Formula & Theory & Remark & Result \\
\hline
cubic NiSi2(111)/tetragonal PdSe(100) interface & r2SCAN+rVV10 & this method failed a lab check: work of separation & work of separation 1.73 J m-2 \\
In(101)/Ni2B(101) stack & r2SCAN+rVV10 & this method failed its lab check & work of separation 2.63 J m-2; work of adhesion (capped at twice the metal surface energy) 1.03 J m-2; wetting angle θ 0 deg \\
cubic NaH(100)/orthorhombic AlGaN2(100) [wurtzite (11-20)] interface & r2SCAN+rVV10 & - & work of separation 1.11 J m-2; minimum distance across the interface d_min 1.75 angstrom; potential step due to the interface dipole -3.40 eV \\
cubic Ni3Ge(100)/hexagonal ZnO(10-10) interface & r2SCAN+rVV10 & this method failed a lab check: work of separation & work of separation 2.27 J m-2 \\
Imma Zn2SnO4(010) [spinel (110)] on Pm-3m CsBr(110) & r2SCAN+rVV10 & - & work of separation 0.784 J m-2; minimum distance across the interface d_min 2.82 angstrom; potential step due to the interface dipole 1.81 eV \\
cubic SiGe(110)/hexagonal CuAlO2(10-10) interface & r2SCAN+rVV10 & - & work of separation 1.03 J m-2; minimum distance across the interface d_min 1.76 angstrom; potential step due to the interface dipole 0.651 eV \\
tetragonal CuAlTe2(103)/tetragonal AgGaSe2(103) interface & r2SCAN+rVV10 & - & work of separation 1.33 J m-2; closest atomic contact across the interface 2.40 angstrom; interface dipole barrier -0.24 eV \\
Fm-3m TiC(100) on P4/nmm ZrSiSe(001) & r2SCAN+rVV10 & - & work of separation 0.47 J m-2; minimum distance across the interface d_min 3.00 angstrom; contact potential difference Φ(TiC) − Φ(ZrSiSe) -0.29 eV \\